Computed values

Si2CGe [Fmm2]; SCAN+rVV10; theoretical E_gap: 0.00 eV